Simulation summary

La2Ni2O5 (P42/m) / DFT-PBE / D_calc 6.56 g/cm3 / signed distance to the hull of all other phases (positive above) 5 meV/atom / atomization energy per atom 6.00 eV atom⁻¹
Mg3Be (P63/mmc, No. 194) / DFT-PBEsol / D_calc 1.860 g/cm3 / ⟨dNN⟩ 2.867 angstrom / lattice parameter a 6.016 angstrom / unit-cell edge length c 4.667 angstrom / avg. distance from Be to its 12 NNs 2.938 angstrom / avg. distance from Mg to its 12 NNs 2.966 angstrom
Y3InB (Pm-3m, No. 221) / DFT-PBE / D_calc 5.07 g/cm3 / atomization energy per atom 4.55 eV atom⁻¹ / DOS at EF 1.12 per eV per atom
Y4NiSn8 (Pmm2, No. 25) / DFT (r2SCAN) / D_calc 6.97 g/cm3 / signed distance to the hull of all other phases (positive above) 10 meV/atom / atomization energy per atom 4.25 eV atom⁻¹ / DOS at EF 0.33 per eV per atom
HfOS (R3m) / DFT-PBE / D_calc 7.79 g/cm3 / signed distance to the hull of all other phases (positive above) 124 meV/atom / atomization energy per atom 6.59 eV atom⁻¹
α-BaCu2Se2, no spin / DFT (r2SCAN) / D_calc 6.47 g/cm3 / atomization energy per atom 4.03 eV atom⁻¹
Ti3Ga4 (P4/mbm, No. 127) / DFT (r2SCAN) / D_calc 6.00 g/cm3 / atomization energy per atom 3.96 eV atom⁻¹ / DOS at EF 0.486 per eV per atom
Co4S15 (Pm) / r²SCAN+rVV10 / D_calc 3.30 g/cm3 / signed distance to the hull of all other phases (positive above) 30 meV/atom / atomization energy per atom 3.77 eV atom⁻¹
Ra3GeO5 (I4/mcm, No. 140), no spin / DFT (r2SCAN) / D_calc 8.17 g/cm3 / atomization energy per atom 5.11 eV atom⁻¹
NbFeBe4 (P-6m2, No. 187) / DFT (r2SCAN) / D_calc 4.97 g/cm3 / signed distance to the hull of all other phases (positive above) 138 meV/atom / atomization energy per atom 4.48 eV atom⁻¹ / DOS at EF 0.35 per eV per atom
FeTe2 (Pa-3, No. 205) / DFT (r2SCAN) / D_calc 6.97 g/cm3 / signed distance to the hull of all other phases (positive above) 47 meV/atom / atomization energy per atom 3.11 eV atom⁻¹ / DOS at EF 0.46 per eV per atom; vs observed: FeTe2 (Pnnm): cohesive energy = 3.02 eV per atom (atomization enthalpy at 298 K, from formation enthalpy); FeTe2 (frohbergite, Pnnm): density = 8.094 g/cm³ (X-ray)
ordered LiI0.5Br0.25Cl0.25 (I-4, No. 82) / r²SCAN+rVV10 / D_calc 3.06 g/cm3 / signed distance to the hull of all other phases (positive above) 24 meV/atom / atomization energy per atom 3.14 eV atom⁻¹
BaCaTi2O5 (P4/mmm, No. 123) / r²SCAN+U / D_calc 5.07 g/cm3 / DOS at EF 0.182 per eV per atom
LiCuTe2 (Cmc21, No. 36), no spin / r²SCAN+rVV10 / D_calc 5.60 g/cm3 / atomization energy per atom 3.09 eV atom⁻¹ / DOS at EF 0.07 per eV per atom
AcCu2Al2 (I4/mmm) / DFT (r2SCAN) / D_calc 6.86 g/cm3 / signed distance to the hull of all other phases (positive above) 19 meV/atom / atomization energy per atom 4.06 eV atom⁻¹ / DOS at EF 0.56 per eV per atom
ordered Ba0.5Ca0.5Si2 (P-3m1, No. 164) / DFT (r2SCAN) / D_calc 3.43 g/cm3 / atomization energy per atom 4.21 eV atom⁻¹ / DOS at EF 0.203 per eV per atom
BaNbO2N (P31, No. 144) / DFT (r2SCAN) / D_calc 6.45 g/cm3 / signed distance to the hull of all other phases (positive above) -48 meV/atom / atomization energy per atom 6.33 eV atom⁻¹
In4Ga3As7 (R3m, No. 160) / DFT-PBE / D_calc 5.215 g/cm3 / ⟨dNN⟩ 2.564 angstrom / lattice parameter a 4.247 angstrom / unit-cell edge length c 72.96 angstrom / mean bond length between the As site and its 4 nearest neighbours 2.604 angstrom
Be4SiN4 (Pmm2, No. 25) / DFT (r2SCAN) / D_calc 3.00 g/cm3 / signed distance to the hull of all other phases (positive above) 60 meV/atom / atomization energy per atom 5.57 eV atom⁻¹
NpHg (P4/mmm, No. 123) / DFT-PBE / D_calc 15.23 g/cm3 / atomization energy per atom 2.48 eV atom⁻¹ / DOS at EF 1.91 per eV per atom
BaI2Cl4 (I4/mmm, No. 139) / DFT (r2SCAN) / D_calc 3.30 g/cm3 / atomization energy per atom 2.69 eV atom⁻¹
Ce2B3C5 (Amm2, No. 38) / DFT (r2SCAN) / D_calc 5.72 g/cm3 / signed distance to the hull of all other phases (positive above) 101 meV/atom / atomization energy per atom 6.79 eV atom⁻¹ / DOS at EF 0.41 per eV per atom
Sr2NiTeO6 (Fm-3m, No. 225) / r²SCAN+U / D_calc 6.12 g/cm3; vs observed: Sr2NiTeO6 (monoclinic distorted perovskite, C2/m): density = 6.15 g/cm³ (X-ray density, X-ray diffraction)
Li2TiN2 (P-3m1) / DFT (r2SCAN) / D_calc 3.41 g/cm3 / atomization energy per atom 4.71 eV atom⁻¹
LiNbIrIn (F-43m, No. 216) / DFT (r2SCAN) / D_calc 10.65 g/cm3 / signed distance to the hull of all other phases (positive above) -42 meV/atom / atomization energy per atom 4.91 eV atom⁻¹
KTaSe2 (P63/mmc, No. 194) / DFT (r2SCAN) / D_calc 6.94 g/cm3 / atomization energy per atom 4.55 eV atom⁻¹
Fr2SnBi2 (C2/m, No. 12) / r²SCAN+rVV10 / D_calc 7.31 g/cm3 / signed distance to the hull of all other phases (positive above) 35 meV/atom / DOS at EF 0.26 per eV per atom
K2Li2Th3P4 (P3m1) / r²SCAN+rVV10 / D_calc 5.00 g/cm3 / signed distance to the hull of all other phases (positive above) 53 meV/atom / atomization energy per atom 4.62 eV atom⁻¹ / DOS at EF 0.52 per eV per atom
K2AuInSb2 (Pmm2, No. 25) / HSEsol / D_calc 5.18 g/cm3
AlGeSbO6 (P312, No. 149) / DFT (r2SCAN) / D_calc 6.07 g/cm3 / signed distance to the hull of all other phases (positive above) 164 meV/atom / atomization energy per atom 5.00 eV atom⁻¹
TlIBrF (P21/m) / rev-vdW-DF2 / D_calc 5.77 g/cm3 / signed distance to the hull of all other phases (positive above) 32 meV/atom
ZrIrSn (P-62m, No. 189) / DFT (r2SCAN) / D_calc 11.54 g/cm3 / signed distance to the hull of all other phases (positive above) 18 meV/atom / atomization energy per atom 6.14 eV atom⁻¹ / DOS at EF 0.14 per eV per atom